When the (110) surface of AgAlTe2 in I-42d is calculated with r²SCAN+rVV10, the surface EA (semi-local DFT) is 3.45 eV and the surface IE (semilocal DFT) is 5.36 eV.